Calculations on GdMg2 (Fd-3m) with GGA-PBEsol yield a unit-cell volume of 614.4 Å³ and a number of atoms in the cell of 24.
With PBE+D3(BJ), we obtain for BiVAs2Cl2 (P-6m2) a unit-cell volume of 126.4 Å³, a number of atoms in the cell of 6 and a volume per atom of 21.06 Å³.
Calculations on rhombohedral LuHBr2 (R3m, no. 160) with r2SCAN+rVV10 yield a conventional cell volume (hexagonal axes) of 250.6 Å³ and a number of formula units Z of 3.
With GGA-PBEsol, we obtain for rhombohedral NbTlO3 (R-3, no. 148) a volume of the conventional unit cell (hexagonal axes) of 509.7 Å³ and a number of formula units Z of 6.
Calculations on monoclinic AlPt6Y2 (C2/m, no. 12) with MACE-MPA-0 (machine-learned potential) yield a cell volume (Z = 2) of 332.1 Å³.
With GGA-PBEsol, we obtain for Ba3Pb3Ta4S16 (C2/m) a conventional cell volume (52 atoms) of 1426 Å³ and a volume per atom of 27.42 Å³.
Calculations on hexagonal BiAu2Ni3 (P-6m2, no. 187) with HSE06 yield a volume of the conventional unit cell (6 atoms) of 100.0 Å³.
With SevenNet-l3i5 (machine-learned potential), we obtain for NbSi2CGe2 (P3m1) a cell volume (Z = 1) of 97.71 Å³ and a volume per atom of 16.29 Å³.
Calculations on BTeS (P-1) with HSE06+D3 yield a cell volume (6 atoms) of 166.9 Å³.
Calculations on hexagonal SnCu3CdMg (P63mc, no. 186) with WC yield a cell volume (Z = 2) of 190.8 Å³.
With PBE+U, we obtain for monoclinic PtCoDy2O6 (P21/c, no. 14) a cell volume (20 atoms) of 235.6 Å³ and a volume per atom of 11.78 Å³.
Calculations on rhombohedral VAg3SSe3 (R3m, no. 160) with LDA yield a cell volume V (hexagonal axes, 24 atoms) of 629.8 Å³ and a volume per atom of 26.24 Å³.